{"formula": "CuSe3Br", "sg": "Pmna, No. 53", "xc": "RPBE", "remark": "it relaxed far from the starting structure", "volume of the unit cell [Å³]": 630.8, "number of formula units Z": 4}
{"formula": "ZrN", "sg": "P-62m, No. 189", "xc": "DFT-r2SCAN", "volume of the unit cell [Å³]": 79.09, "number of formula units Z": 3}